First-principles data

Within HSE06+D3, BrNO (Pnma) is found to have a unit-cell volume (Z = 4) of 279.8 Å³.
La2Ni2GeAs (P-6m2) was studied in r2SCAN meta-GGA, where its volume of the unit cell (Z = 1) equals 125.5 Å³ and its volume per atom equals 20.92 Å³.
AgVO3 (Im-3) was studied in r2SCAN meta-GGA, where its unit-cell volume equals 414.8 Å³ and its number of formula units Z equals 8.
ScZn2 (Cmmm) was studied in r²SCAN+D3(BJ)-ATM, where its unit cell volume (6 atoms) equals 101.0 Å³.
Within HSE06 hybrid DFT, AgBaCuSe2 (Cmme) is found to have a volume of the conventional unit cell of 493.5 Å³ and a number of formula units Z of 4.
Within SevenNet-0 (machine-learned potential), As2SrZr (P6_3/mmc) is found to have a cell volume of 202.4 Å³ and a number of atoms in the cell of 8.
V2WCr2As4 (C2/m) was studied in GGA-PBEsol, where its unit-cell volume (Z = 2) equals 266.4 Å³.
Within MACE-MPA-0 (machine-learned potential), CuGeInO6Sn (R3) is found to have a unit cell volume (hexagonal axes, Z = 3) of 357.0 Å³ and a volume per atom of 11.90 Å³.
Within MEAM (force field), 27R-SiC (R3m) is found to have a unit cell volume (hexagonal axes, 54 atoms) of 559.0 Å³.
Within r²SCAN+rVV10, Cl5PbTl3 (P2_12_12_1) is found to have a volume of the conventional unit cell (Z = 4) of 1030 Å³ and a volume per atom of 28.62 Å³.
Within PET-OMAD-S (machine-learned potential), HRbSn (Ama2) is found to have a unit-cell volume of 351.8 Å³ and a number of atoms in the cell of 12.
Cs2HgS2 (I4/mmm) was studied in r2SCAN meta-GGA, where its unit cell volume equals 434.1 Å³, its number of atoms in the cell equals 10 and its volume per atom equals 43.41 Å³.
Within r2SCAN meta-GGA, RbRh3S5 (C2/m) is found to have a unit-cell volume (36 atoms) of 697.7 Å³.
Within r2SCAN meta-GGA, LiNiSn (Pnma) is found to have a unit cell volume of 202.2 Å³ and a number of atoms in the cell of 12.
Within r2SCAN meta-GGA, TaWTcC2N (Pmm2) is found to have a unit cell volume of 123.8 Å³ and a number of atoms in the cell of 12.
Within SCAN, diamond-cubic Ge (Fd-3m) is found to have a volume of the conventional unit cell of 182.2 Å³ and a number of atoms in the cell of 8.
Within SevenNet-l3i5 (machine-learned potential), BaIrO6Pb (P312) is found to have a unit cell volume (9 atoms) of 153.4 Å³ and a volume per atom of 17.04 Å³.
Fe2Ir4LiMg2V3 (P-3m1) was studied in r2SCAN meta-GGA, where its unit cell volume equals 161.0 Å³ and its number of atoms in the cell equals 12.
Ra2PbTeO6 (Fm-3m) was studied in r²SCAN+rVV10, where its volume of the conventional unit cell equals 662.6 Å³ and its number of atoms in the cell equals 40.
BeCd3SeTe3 (Cm) was studied in GGA-PBEsol, where its cell volume equals 468.2 Å³ and its number of formula units Z equals 2.
Cd2Hg5Te7 (R-3m) was studied in r2SCAN meta-GGA, where its unit cell volume (hexagonal axes, Z = 3) equals 1190 Å³ and its volume per atom equals 28.33 Å³.
Within r2SCAN meta-GGA, CuZn (Fd-3m) is found to have a volume of the unit cell of 200.4 Å³, a number of formula units Z of 8 and a volume per atom of 12.53 Å³.
Ni5Pd3 (P4/mmm) was studied in GGA-PBEsol, where its conventional cell volume (8 atoms) equals 96.52 Å³ and its volume per atom equals 12.06 Å³.
GaGe2Na5 (P2_1/m) was studied in r2SCAN meta-GGA, where its conventional cell volume (Z = 2) equals 420.5 Å³.
Within r2SCAN meta-GGA, Ag7NbO24S6 (R-3) is found to have a unit cell volume (hexagonal axes, Z = 3) of 1557 Å³ and a volume per atom of 13.66 Å³.
Within r²SCAN-L, moncheite (PtTe2) is found to have a conventional cell volume of 79.52 Å³, a number of atoms in the cell of 3 and a volume per atom of 26.51 Å³.
Hg2W3MoSe6S2 (P-3m1) was studied in r²SCAN+rVV10, where its volume of the unit cell equals 1178 Å³ and its number of atoms in the cell equals 56.
STeZn2 (P-4m2) was studied in Stillinger-Weber (force field), where its cell volume equals 96.91 Å³ and its number of atoms in the cell equals 4.
Within r2SCAN meta-GGA, N3Ta2Zn3 (R-3m) is found to have a conventional cell volume (hexagonal axes) of 301.9 Å³ and a number of atoms in the cell of 24.
Within CHGNet 0.3.0 (machine-learned potential), CoIn2Li4Zn (R3m) is found to have a unit cell volume (hexagonal axes, Z = 3) of 377.2 Å³ and a volume per atom of 15.72 Å³.
rock-salt BaTe (Fm-3m) was studied in r2SCAN meta-GGA, where its cell volume (Z = 4) equals 352.1 Å³.
Zr2Mo2C3 (C2/m) was studied in r2SCAN meta-GGA, where its volume of the unit cell equals 184.1 Å³ and its number of formula units Z equals 2.